Calculated properties

the study of doping limits (r2SCAN, against HSE06's band edges) predicts that rhombohedral Zn3In2Se6 (#146) has an n-type Fermi-level pinning position below the conduction band edge of 0.18 eV, a p-type dopability limit above the valence band edge of 0.76 eV and a lower of the two doping limits, each measured into the gap from its band edge of 0.18 eV. the study of doping limits (r2SCAN, against HSE06's band edges) gives rhombohedral Bi2MgTiO6 (#146) an n-type Fermi-level pinning position below the conduction band edge of 1.61 eV and a p-type dopability limit above the valence band edge of 1.52 eV.